Calculated properties

| crystal | space group | case | method | remark | result | expt. |
|---|---|---|---|---|---|---|
| Ru2Ba5O9Br2 | #194 | at T = 600 K | r2SCAN meta-GGA | - | median MFP of heat-carrying phonons 5.8 nm; median phonon group velocity (heat-carrying modes) 2.0 km s⁻¹; median phonon lifetime (heat-carrying modes) 3.2 ps | - |
| ReW2TaP4 | #5 | - | optB88-vdW | - | DOS within ~0.2 eV of EF 0.433 states/eV per atom | - |
| Ibam Ba2ZnAs2(010) on R-3m KPrTe2(10-14) | - | - | r2SCAN+rVV10 | - | separation work 0.73 J/m²; shortest distance across the interface 3.34 Å; dipole potential step across the interface -1.22 eV | - |
| Pd4RhY | #65 | - | r2SCAN meta-GGA | - | EFG tensor eigenvalue Vzz for Y 8.10 ×10²¹ V/m²; (Vxx − Vyy)/Vzz at the Y site 0.19; EFG tensor eigenvalue Vzz for Rh 2.60 ×10²¹ V/m²; (Vxx − Vyy)/Vzz at the Rh site 0.38 | - |
| SrYAgTe2Se | Cmcm | - | r2SCAN+rVV10 | - | formation energy from the elements -1.53 eV atom⁻¹ | - |
| Rh0.508Pd0.492 | #225 | disordered solid solution | r2SCAN meta-GGA | - | mean separation between nearest-neighbor palladium atoms 2.74 Å; mean Pd–Rh NN distance 2.74 Å; mean separation between nearest-neighbor rhodium atoms 2.70 Å | - |
| Zn3O9S2 | #11 | V_{O}, at (0.98, 0.25, 0.51) on a 2e lattice site | HSE06 hybrid DFT | further charges may be stable | (2+/0) level relative to the valence band maximum 1.90 eV; (2+/0) level's depth below the conduction band minimum 3.72 eV | - |
| Ca2AuIn3 | Pmm2 | - | r2SCAN meta-GGA | - | (ρλ)_max (worst transport axis) 34.3 ×10⁻¹⁶ Ω m² | - |
| zinc-blende AgI | - | - | r2SCAN+rVV10 | - | upper limit of the phonon spectrum 125 cm^-1; highest zone-center longitudinal optical phonon frequency 120 cm^-1; DOS-weighted average phonon frequency ωav 77 cm^-1; equivalent Debye temperature for the first phonon frequency moment 147 K; width of the largest phonon bandgap 14 cm^-1; ZPE 14.2 meV/atom | Debye temperature 130 K (zinc-blende, approximate rounded value, literature scatter up to 20%); AgI (β, P63mc): zone-centre LO phonon 124 cm⁻¹ (single crystal, 80 K, A1, Raman) |
| ZnAg2Sc3 | #123 | - | r2SCAN meta-GGA | - | ε″ (interband, 3 eV) 8.5; ε″ (interband, 5 eV) 7.3 | - |
| Ti5Fe4In | P4/mmm | - | r2SCAN + spin-orbit coupling | - | spin part of the magnetisation 0.14 T | - |
| Ti3Ge2C2 | #166 | - | r2SCAN meta-GGA | - | atomic volume 13.1 Å³/atom | - |